Calculated properties

MgCdO2 (R3m)
functional: SOGGA
unit cell volume (hexagonal axes): 166.9 Å³
number of atoms in the cell: 12
volume per atom: 13.91 Å³